formula; symmetry; case; method; result
Pb2In2O5; P4/mmm; -; DFT-PBEsol; "single-crystal elastic constant C11 121.1 GPa; single-crystal elastic constant C12 220.9 GPa; single-crystal elastic constant C13 71.16 GPa; single-crystal elastic constant C33 132.9 GPa; single-crystal elastic constant C44 23.26 GPa"
Mg0.25Mn0.75CuSb; F-43m; configurationally random alloy; DFT-r2SCAN; mean absolute spin magnetic moment within Mn atomic spheres 4.20 Bohr magnetons